Computed values

KCr₂F₅ in P4/mmm / DFT (PBE) / formation energy -2.40 eV per atom
NbZrN₂ in P-6m2 / PET-MAD-S 1.6 (machine-learned potential) / formation energy -1.66 eV per atom
Cs3CuCl2F3 in P-1 / r2SCAN meta-GGA / formation energy -2.27 eV per atom
Cs₂Pb₂Si₃O₉ in R3 / r2SCAN meta-GGA / formation energy -2.39 eV per atom
AlS in Pnnm / r²SCAN+rVV10 / formation energy -0.96 eV per atom
YF₃ in Cmcm / r2SCAN meta-GGA / formation energy -4.42 eV per atom; vs lab value: YF3 (orthorhombic, Pnma): formation enthalpy = -4.452 eV/atom (298 K)
AlB2-type YB₂ / r2SCAN meta-GGA / formation energy -0.63 eV per atom
Cd₃Se₂Br₂ in Pmc2₁ / r²SCAN+rVV10 / formation energy -0.80 eV per atom
TlSmTe2 in R-3m / r²SCAN+rVV10 / formation energy -1.25 eV per atom
Rh₂Pt₄GeSi in Cm / r2SCAN meta-GGA / formation energy -0.45 eV per atom
PrIr₄B₄ in P4₂/n / DFT (PBE) / formation energy -0.55 eV per atom
Hf₂Ge in I4/mcm / SCAN (remark: doubtful: it includes the strain energy of another functional's geometry) / formation energy -0.72 eV per atom
Ba₂Bi₃ in Immm / r²SCAN+rVV10 / formation energy -0.95 eV per atom
Na₆PdAu₂ in Immm / DFT (PBE) / formation energy -0.17 eV per atom
LiAc₂Ir₃ in R-3m / DFT (PBE) / formation energy -0.41 eV per atom
KAs₂Te in C2/c / r²SCAN+rVV10 / formation energy -0.52 eV per atom
K2CuO2 in Immm / r2SCAN meta-GGA / formation energy -1.15 eV per atom
LiPdSi in Cmcm / DFT (PBE) / formation energy -0.55 eV per atom
YNb4Mn2Fe6 in P6/mmm / r2SCAN meta-GGA / formation energy 0.02 eV per atom
PbBi2Po2S2 in R-3m / optB86b-vdW / formation energy -0.34 eV per atom
B2NP in P3m1 / SevenNet-0 (machine-learned potential) / formation energy -0.31 eV per atom
LiScSiO4 in Pmn21 / r2SCAN meta-GGA / formation energy -2.99 eV per atom
beta-PdH / r2SCAN meta-GGA / formation energy -0.06 eV per atom
T2-MgAl₂C₂ in P-3m1 / r²SCAN+rVV10 / formation energy -0.20 eV per atom